- antifluorite Li2Se [Fm-3m], +0.8% uniaxial strain along [001]: PBE (remark: doubtful) mean electron effective mass 0.38 electron masses
- Ba2TaN3 [#15]: r²SCAN mean electron effective mass 0.91 electron masses
- CuAu-ordered GaAlN2 [P-4m2], +0.8% biaxial strain in the (001) plane: PBEsol mean electron effective mass 0.25 electron masses
- SnSi9Ge2 [#42]: r²SCAN mean electron effective mass 0.20 electron masses
- MgHgS2 [#115], +1% (001) biaxial strain: PBE mean electron effective mass 0.15 electron masses
- TlSbF8 [P-1]: r2SCAN+rVV10 mean electron effective mass 0.76 electron masses
- shcherbinaite (divanadium pentoxide), +3% (100) biaxial strain, out-of-plane dimension fixed: r²SCAN mean electron effective mass 2.94 electron masses
- Cd2BeSeTe2 [#119]: r²SCAN mean electron effective mass 0.14 electron masses
- antifluorite Na2Se [Fm-3m], at 2 GPa: TASK mean electron effective mass 0.33 electron masses
- rock-salt strontium monoxide: PBEsol+D3(BJ) mean electron effective mass 0.50 electron masses [measured: electron mass 0.77 m_e (polaron, Hall mobility)]
- Na2BaSnS4 [#121]: r²SCAN mean electron effective mass 0.49 electron masses
- GaTeCl [#58]: r²SCAN mean electron effective mass 0.51 electron masses
- CaSiF6 [Fm-3m]: GLLB-SC mean electron effective mass 0.69 electron masses
- B2NP [#115], -1% (001) biaxial strain: GFN1-xTB (tight binding) mean electron effective mass 0.96 electron masses
- C (carbon) [#227], +1.6% (001) biaxial strain: revPBE mean electron effective mass 0.40 electron masses [measured: unstrained C (diamond, Fd-3m): electron mass 0.386 m_e (single crystal, conductivity, time-resolved cyclotron resonance)]
- Ga2AlN3 [#8], +1.5% (001) biaxial strain, out-of-plane dimension fixed: PBEsol mean electron effective mass 0.20 electron masses